DFT results

Compound, Symmetry, Theory, K/μ, Longitudinal sound velocity [km/s], Speed of sound (transverse waves) [km/s], Mean sound velocity v_m [km/s], T_Debye [K], Minimum lattice contribution to the thermal conductivity [W/(m·K)]
Am2O2I, No. 12, DFT-r2SCAN, 2.21, 2.92, 1.55, 1.74, 183, 0.42